Q: What does optB86b-vdW give for Bi8Te3 (R-3m, No. 166)?
A: The conventional cell volume (hexagonal axes, Z = 3) is 1155 Å³.

Task: estimate the DFT-PBE result for tantalum phosphide (I41md, No. 109).
Answer: conventional cell volume 126.8 Å³ and number of formula units Z 4

Q: What does SevenNet-0 (machine-learned potential) give for Pb3SnSeTe3 (P4/mmm, No. 123)?
A: The conventional cell volume (8 atoms) is 268.4 Å³.

Task: estimate the HISS result for PtAsTe (Pmn21, No. 31).
Answer: conventional cell volume 130.8 Å³ and number of formula units Z 2

Q: What does PET-OMat-S (machine-learned potential) give for ZrTiNb2N2 (Pm, No. 6)?
A: The conventional cell volume is 83.71 Å³ and the number of formula units Z is 1.

Task: estimate the PET-OMat-S (machine-learned potential) result for KTaO2S (P4mm, No. 99).
Answer: conventional cell volume (5 atoms) 94.56 Å³

Task: estimate the DFT-r2SCAN result for V3MoS6 (P6322, No. 182).
Answer: conventional cell volume (20 atoms) 324.0 Å³

Q: What does DFT-HSE06 give for wurtzite-derived BeCN2?
A: The conventional cell volume (Z = 4) is 96.96 Å³ and the volume per atom is 6.060 Å³.